LiMgN (lithium magnesium nitride) (space group Pnma) by r2SCAN → cell volume V 123.7 Å³, number of formula units Z 4, volume per atom 10.31 Å³
Cu3Ni (space group Fm-3m) by OFR2 → cell volume V 176.9 Å³, number of formula units Z 4
PtS8Ti3 (space group R-3m) by r2SCAN+rVV10 → cell volume V (hexagonal axes) 712.1 Å³, number of atoms in the cell 36
Cu2CdSnSe4 (copper cadmium tin selenide) (space group Pmm2) by r2SCAN → cell volume V (Z = 1) 197.8 Å³
RbGaCr2O8 (space group C2/m) by r2SCAN → cell volume V 373.7 Å³, number of atoms in the cell 24
Al3Ni7 (space group C2/m) by MEAM (force field) → cell volume V (20 atoms) 230.5 Å³, volume per atom 11.53 Å³
MgCo2Tc2O8 (space group Imm2) by r2SCAN+U → cell volume V (26 atoms) 281.8 Å³, volume per atom 10.84 Å³
CrIrMn2 (space group Fm-3m) by r2SCAN (remark: doubtful: the run may have ended in a false, metastable or unconverged electronic or spin state) → cell volume V 233.2 Å³, number of atoms in the cell 16
N2ScZr (space group P4/mmm) by r2SCAN → cell volume V (Z = 1) 46.77 Å³, volume per atom 11.69 Å³
one-dimensional long-period superstructure Cu3Pd (space group P4/mmm) by r2SCAN → cell volume V 346.6 Å³, number of atoms in the cell 28, volume per atom 12.38 Å³
Cu2MgO4 (space group I41/a) by PBE → cell volume V (28 atoms) 280.0 Å³, volume per atom 10.00 Å³
NaYIn2Cl6 (space group R3) by PET-MAD-S 1.6 (machine-learned potential) → cell volume V (hexagonal axes) 896.4 Å³, number of formula units Z 3
Hf2IrTe2 (space group R-3m) by r2SCAN+rVV10 → cell volume V (hexagonal axes) 383.9 Å³, number of formula units Z 3
Ba2O6SnZr (space group P4/mmm) by PBEsol → cell volume V (10 atoms) 144.3 Å³
Sb4V3 (space group C2/m) by r2SCAN+rVV10 → cell volume V (28 atoms) 627.5 Å³
Ga2TiS5 (space group C2/m) by r2SCAN+rVV10 → cell volume V (Z = 8) 1399 Å³